DFT results

## GaAlS2Se (Cm), -0.5% (100) biaxial strain
SG4 results
remark: without LO-TO splitting
highest zone-center phonon: 490 cm-1

## In2CrS4 (Imma)
r2SCAN meta-GGA results
remark: without LO-TO splitting
highest zone-center phonon: 341 cm-1

## sodium nitrite (Imm2)
PBEsol+D3 results
remark: without LO-TO splitting
highest zone-center phonon: 1321 cm-1
experimental value: highest zone-centre phonon = 1320 cm⁻¹ (ferroelectric, 298 K, nu1 internal mode, A1; only TO frequencies listed)

## In2Al2P3As (R3m)
DFT (PBEsol) results
remark: without LO-TO splitting
highest zone-center phonon: 432 cm-1